Q: What does r2SCAN+rVV10 give for Hf2P (P-62m)?
A: The total spin moment is 0.00 μB/formula unit.

Q: What does PBEsol give for SrMn₂Te₃ (strontium manganese telluride) (#164) (remark: not the ground state)?
A: The total spin moment is 9.59 μB/formula unit.

Q: What does PBE give for MnFePtNi9 (P4mm) (remark: another spin order may be lower)?
A: The total spin moment is 11.54 μB/formula unit.

Q: What does PBEsol give for EuNiGe₃ (europium nickel germanide) (#107) (remark: other calculations of this phase find no net moment)?
A: The total spin moment is 6.74 μB/formula unit.

Q: What does r2SCAN+U give for RbMn3O8 (C2/m)?
A: The total spin moment is 0.00 μB/formula unit.

Q: What does r2SCAN+U give for LiSr₂NiO₆ (lithium strontium nickel oxide) (#166) (remark: the magnetic order is undecided)?
A: The total spin moment is 3.0 μB/formula unit.

Task: estimate the PBE0 result for F₂HfLa₂O₈Si₂ (#2).
Answer: total spin moment 0.00 μB/formula unit

Q: What does LDA give for CGeMn₃ (#221) (remark: other calculations of this phase find no net moment)?
A: The total spin moment is 2.98 μB/formula unit.